Computed values

Crystal	Space group	Functional	Result
rhombohedral CdIn4As4S	R3m	PET-OMAD-S (machine-learned potential)	cell volume (hexagonal axes) 829.4 Å³; number of atoms in the cell 30; volume per atom 27.65 Å³
cubic MgS2	Pa-3	DFT (r2SCAN)	cell volume (12 atoms) 226.5 Å³
triclinic NaNbI2Cl6	P-1	optB86b-vdW	cell volume 296.2 Å³; number of atoms in the cell 10; volume per atom 29.62 Å³
monoclinic NaTl3Th2Te6	C2/m	r2SCAN+rVV10	cell volume (Z = 2) 865.9 Å³
monoclinic CaCoCl5	C2/c	DFT (PBE)	cell volume 631.9 Å³; number of atoms in the cell 28; volume per atom 22.57 Å³
orthorhombic auric oxide	Fdd2	PET-OMAD-S (machine-learned potential)	cell volume (Z = 8) 520.3 Å³
Li2NiSiO4	Pc	r2SCAN+U	cell volume 162.7 Å³; number of formula units Z 2; volume per atom 10.17 Å³
trigonal CsAcAu2Sb2	P-3m1	r2SCAN+rVV10	cell volume 194.6 Å³; number of atoms in the cell 6